Calculated properties

r2SCAN meta-GGA predicts that β-Sr2GeN2 has an optical reflectivity R at 450 nm of 25 %, an optical reflectivity R at 550 nm of 20 %, an optical reflectivity R at 633 nm of 19 % and an optical reflectivity R at 650 nm of 19 %.
r2SCAN+rVV10 gives Ba3SiAs4 [Pnma, No. 62] a principal EFG component Vzz at the Si site of -2.59 ×10²¹ V/m² and an EFG asymmetry parameter η at the Si site of 0.55.
r2SCAN meta-GGA gives Al4Sr3Si2 [C2/m, No. 12] a C46 of -7.0 GPa.
r2SCAN meta-GGA predicts that CdP2O6 [C2/c] has a Froehlich coupling parameter of the electron polaron of 2.80, an electron polaron binding energy of 154 meV, a polaron-renormalized electron effective mass of 0.90 m_0, a Frohlich coupling strength for holes of 6.64 and a mean longitudinal optical phonon energy of 53 meV.
r2SCAN+U gives Na3Ag3NiF8 [R-3m] a computed Eg of 2.3 eV.
r2SCAN+rVV10 gives Ga(100)/GeS(100) a shortest distance across the interface of 2.75 angstrom and an interfacial dipole energy of 0.11 eV.
r2SCAN meta-GGA predicts that Sc2Ba3F12 [P4/mbm, No. 127] has a formation enthalpy of -4.3 eV/atom.
HSE06 hybrid DFT gives the (001) surface of MgPd2 [Pnma] (12.2 Å film) an electron work function of 4.1 eV.
r2SCAN meta-GGA gives a (110) slab of AlCd2AgS4 [I-42m, No. 121] (AgAlS2 termination above S, from the bulk band edges) a conduction band minimum below the vacuum level of 4.4 eV.
r2SCAN0 predicts that C14H10N4O4 [P-1, No. 2] (-1.6% uniaxial strain parallel to [100]) has a computed Eg of 5.2 eV.
HSE06 hybrid DFT gives Ag2BaSiSe4 [I222, No. 23] an ion-clamped dielectric constant of 6.26, an index of refraction of 2.50, a birefringence Δn of 0.198, a below-gap reflectance of 0.184 and an αel of 31.4 Å³ per formula unit.
r2SCAN meta-GGA gives Hf6NiGa2 [P-62m] an interband ε2 at 0.5 eV of 47, an interband ε2 at 0.75 eV of 35, an interband ε2 at 1 eV of 24, an interband ε2 at 1.25 eV of 18, an interband ε2 at 1.5 eV of 18 and an interband ε2 at 2 eV of 21.
r2SCAN meta-GGA predicts that Co5LiSe8 [F-43m, No. 216] has a plasma frequency ωp of 1.77 eV, a Fermi velocity vF (rms) of 2.75 ×10⁵ m/s, a ρ0λ product of 46.3 ×10⁻¹⁶ Ω m² and a spin polarization of the current of 97 %.
r2SCAN meta-GGA gives Au4HfMg [C2/m, No. 12] an average volume per atom of 18 Å^3/atom.
CHGNet 0.3.0 (machine-learned potential) gives Au2CdGeTe4 [Amm2] (remark: doubtful: it relaxed to a cell whose proportions differ from the given one's by over 8%) an average volume per atom of 33 Å^3/atom.
HSE06+SOC predicts that ordered GeSe0.8S0.2 [C2/m, No. 12] has an electrical conductivity divided by relaxation time (undoped, third-best conducting axis, 300 K) of 0.093 ×10¹⁸ per Ω m s, an electrical conductivity divided by relaxation time (undoped, third-best conducting axis, 600 K) of 1.1 ×10¹⁸ per Ω m s and an electrical conductivity divided by relaxation time (undoped, third-best conducting axis, 900 K) of 3.3 ×10¹⁸ per Ω m s.
r2SCAN shifted to the HSE06 gap predicts that ZnK4O3 [P-1, No. 2] has an energy at which direct absorption first reaches 1 per micrometre of 3.31 eV, a computed blueshift of the absorption onset from the bandgap of 0.07 eV, an energy at which direct absorption first reaches 10 per micrometre of 4.63 eV, an α_direct at λ = 589 nm of 0.00 per μm and an ideal solar cell efficiency η (thickness L = 0.5 μm, direct absorption) of 2.2 %.
HSE06 hybrid DFT gives Sn2Sr6Ge [P-62m, No. 189] a computed Eg of 0.0 eV.
r2SCAN+rVV10 predicts that WS8Cl6 [P-1] has a hole effective mass at 5° from the b axis of 4.0 m_0, a hole effective mass at 6° from the a* axis of 8.2 m_0 and a hole mass 7° off the c-axis of 16 m_0.
r2SCAN meta-GGA predicts that ZnAl2GeN4 [Pmn21] has an ε_elec from r2SCAN of 4.78.
HSE06 hybrid DFT gives GaRhSc [P-6m2, No. 187] a formation enthalpy of -1.0 eV/atom.
r2SCAN, averaged at 300 K, over all directions gives hexagonal GaYO3 [P63cm, No. 185] a mean hole effective mass mh* of 3.83 m_0.
Meep, on r2SCAN with the gap of HSE06 predicts that NiInF6 [P-1] has a wire-grid extinction ratio (ER) at λ = 193 nm of 5.0 dB and a transmission of the wire grid at 193 nm of 67 %.
r2SCAN meta-GGA predicts that ScRuH [Pmma] has a minimum Ru–H interatomic distance of 1.74 angstrom and a minimum Sc–H interatomic distance of 2.34 angstrom.